Computed values

Q: What does HSE06 give for NiAl₂ [Fm3̄m]?
A: The conventional cell volume is 179.3 Å³, the number of formula units Z is 4 and the volume per atom is 14.94 Å³.

Task: estimate the PBEsol result for TiAl5 [C2/m].
Answer: conventional cell volume (Z = 2) 192.7 Å³

Q: What does SevenNet-0+D3(BJ) (machine-learned potential) give for ZnSc₂ZrN₄ [I4̄]?
A: The conventional cell volume (Z = 2) is 227.6 Å³ and the volume per atom is 14.22 Å³.

Q: What does r2SCAN give for Ag₅Au₃ [I4̄m2]?
A: The conventional cell volume is 277.9 Å³ and the number of formula units Z is 2.

Task: estimate the r²SCANh result for ErB3C3 [P-62m].
Answer: conventional cell volume (Z = 1) 77.77 Å³

Task: estimate the PBEsol result for Au5Cu2 [C2/c].
Answer: conventional cell volume (28 atoms) 435.3 Å³ and volume per atom 15.55 Å³

Q: What does PBEsol give for CrZrO₃ [Pnma] (remark: not the ground state)?
A: The conventional cell volume (Z = 4) is 231.5 Å³ and the volume per atom is 11.57 Å³.

Q: What does SCAN+rVV10 give for Hf₂SiGeO₈ [I4̄m2]?
A: The conventional cell volume is 263.4 Å³ and the number of atoms in the cell is 24.

Task: estimate the PET-MAD-S 1.6+D3(BJ) (machine-learned potential) result for CsLaZnF₆ [P312].
Answer: conventional cell volume 189.9 Å³ and number of formula units Z 1

Task: estimate the PBEsol result for Sb4Se3 [R-3m] (remark: doubtful: it relaxed to a cell whose proportions differ from the given one's by over 8%).
Answer: conventional cell volume (hexagonal axes, Z = 3) 570.3 Å³

Task: estimate the r²SCAN+rVV10 result for ZnInON [Pca2₁].
Answer: conventional cell volume (Z = 4) 216.8 Å³

Q: What does LDA give for CsKTe [F4̄3m]?
A: The conventional cell volume (12 atoms) is 577.5 Å³ and the volume per atom is 48.13 Å³.

Task: estimate the r²SCAN+U result for LaNpBr₆ [P6̄].
Answer: conventional cell volume (Z = 1) 250.7 Å³

Q: What does PBEsol give for Sr₆S₅Te [C2/m]?
A: The conventional cell volume is 674.9 Å³, the number of atoms in the cell is 24 and the volume per atom is 28.12 Å³.

Task: estimate the PBEsol result for Sc₃Hf₂NbIr₆ [Cmmm].
Answer: conventional cell volume (24 atoms) 394.4 Å³

Task: estimate the PET-OMAD-S (machine-learned potential) result for BaSr₃Zr₄O₁₂ [P4̄2m].
Answer: conventional cell volume (20 atoms) 278.5 Å³

Task: estimate the PBEsol result for Ba₄HgSnS₆ [P3̄m1].
Answer: conventional cell volume 341.1 Å³ and number of formula units Z 1

Q: What does PET-OMat-S (machine-learned potential) give for SrMg₃Si₂ [Pn3̄m]?
A: The conventional cell volume is 310.4 Å³, the number of atoms in the cell is 12 and the volume per atom is 25.87 Å³.

Task: estimate the r2SCAN result for TlCeF5 [Immm].
Answer: conventional cell volume 337.1 Å³, number of formula units Z 2 and volume per atom 24.08 Å³

Q: What does r²SCAN+D3(BJ) give for C₁₀Br₂₂ [P1̄]?
A: The conventional cell volume (32 atoms) is 801.0 Å³.

Q: What does r²SCAN+D3(BJ)+SOC give for InVO₄ [Pnc2]?
A: The conventional cell volume (12 atoms) is 135.3 Å³ and the volume per atom is 11.27 Å³.

Task: estimate the r2SCAN result for PtCuAu [Cmcm].
Answer: conventional cell volume 178.6 Å³ and number of formula units Z 4

Task: estimate the r²SCAN+rVV10 result for SnZnO₂ [P4mm].
Answer: conventional cell volume 66.67 Å³ and number of atoms in the cell 4

Q: What does r2SCAN give for Y₃Pd₂Ge₃ [Cmcm]?
A: The conventional cell volume (32 atoms) is 654.1 Å³.